First-principles data

compound & symmetry & functional & result \\
\hline
gallium monophosphide & - & PBE & volume of the conventional unit cell 166.7 Å³; number of atoms in the cell 8 \\
CoPtSi$_{2}$ & Pmm2 & PET-OMat-S (machine-learned potential) & volume of the conventional unit cell (Z = 1) 52.28 Å³ \\
scheelite calcium wolframate & - & PET-MAD-S 1.6 (machine-learned potential) & volume of the conventional unit cell 312.6 Å³; number of atoms in the cell 24; volume per atom 13.02 Å³ \\
Nb2WHTe6 & Cm & r2SCAN & volume of the conventional unit cell 509.2 Å³; number of formula units Z 2 \\
Cd$_{4}$Fe$_{2}$Se$_{3}$Te$_{3}$ & Pm & SevenNet-l3i5 (machine-learned potential) & volume of the conventional unit cell 362.8 Å³; number of atoms in the cell 12; volume per atom 30.23 Å³ \\
Ti$_{2}$InN MAX phase & - & r2SCAN+rVV10 & volume of the conventional unit cell (8 atoms) 113.4 Å³ \\
ScHBr$_{2}$ & P6$_{3}$/mmc & HSE06+D3 & volume of the conventional unit cell 147.2 Å³; number of formula units Z 2 \\
Ga2SeS & P-6m2 & LDA & volume of the conventional unit cell 178.0 Å³; number of formula units Z 2 \\